First-principles data

PBEsol, quasi-harmonic to first order, at constant pressure, with the electrons' part, if any gives Ce$_{4}$PdTl$_{12}$ (Im$\bar{3}$m) a heat capacity at constant pressure at 300 K by PBEsol of 454 J/(mol K).
PBEsol, quasi-harmonic to first order, at constant pressure predicts that CTi$_{2}$Zn MAX phase has a heat capacity at constant pressure at 300 K by PBEsol of 83.2 J/(mol K).